DFT results

Ru7C [P3m1] by r2SCAN meta-GGA -> density ρ 11.91 g/cc, energy above the lowest-energy combination of other phases 57 meV atom⁻¹, atomisation energy per atom 6.40 eV/atom, N(E_F) 0.68 per eV per atom
LiFeI4 [P2/m], (001)-layered antiferromagnetic order by r2SCAN+rVV10 -> density ρ 4.935 g/cc, average distance from each atom to its closest neighbor 2.784 Å
glassy germanium-silicon-phosphorus-tellurium (26 at.% Ge, 7 at.% Si, 14 at.% P and 53 at.% Te) by r2SCAN+rVV10 (remark: a learned potential made the glass) -> density ρ 4.94 g/cc
YPd7As2 [I4/mmm] by r2SCAN meta-GGA -> density ρ 9.64 g/cc, energy above the lowest-energy combination of other phases 23 meV atom⁻¹, atomisation energy per atom 4.46 eV/atom, N(E_F) 0.46 per eV per atom